Simulation summary

optB88-vdW gives HfSiO4 in I41/amd a unit cell volume of 258.5 Å³ and a number of formula units Z of 4.
optB86b-vdW gives Al3As2P in Imm2 a unit cell volume of 268.2 Å³ and a number of atoms in the cell of 12.
optB86b-vdW gives AgAl5 in P-1 a unit cell volume of 99.23 Å³ and a number of formula units Z of 1.
PBEsol predicts that Rb2NaMnH6 in P-3m1 has a unit cell volume (Z = 1) of 172.2 Å³.
HSE06 predicts that zinc-blende GaP has a unit cell volume of 163.4 Å³ and a number of atoms in the cell of 8.
AM05 gives Mo3Mn in Cmmm a unit cell volume (8 atoms) of 113.7 Å³.
optB88-vdW predicts that W2Pt3 in I4/mmm has a unit cell volume of 157.1 Å³, a number of formula units Z of 2 and a volume per atom of 15.71 Å³.
r²SCAN+rVV10 gives Cu3Sb3Y in P6_3/m a unit cell volume (Z = 2) of 277.2 Å³.
r²SCAN+U+rVV10 predicts that ordered VBr1.5Cl0.5 in C2/m has a unit cell volume of 596.9 Å³ and a number of atoms in the cell of 24.
r²SCAN+rVV10 predicts that GaO6Sb3 in P2_1/c has a unit cell volume (80 atoms) of 1166 Å³ and a volume per atom of 14.57 Å³.
PBE gives InPbPt in Imma a unit cell volume of 281.7 Å³ and a number of atoms in the cell of 12.
r²SCAN+rVV10 gives MgSe2Zn in Pna2_1 a unit cell volume of 387.8 Å³ and a number of formula units Z of 4.
PBEsol gives Fe5ScTa4 in P4/mmm a unit cell volume of 139.7 Å³ and a number of atoms in the cell of 10.
SevenNet-l3i5 (machine-learned potential) predicts that Co4Fe3Ni in P-4m2 has a unit cell volume of 86.90 Å³ and a number of formula units Z of 1.
PBEsol predicts that MgCd3S4 in I-42m has a unit cell volume of 386.0 Å³, a number of atoms in the cell of 16 and a volume per atom of 24.13 Å³.
rVV10 gives S4Sb3 in R-3m a unit cell volume (hexagonal axes, 21 atoms) of 535.5 Å³.